DFT results

crystal  symmetry  functional  E_f [eV/atom]
Hf(SO4)2  Pnma  r²SCAN  -2.06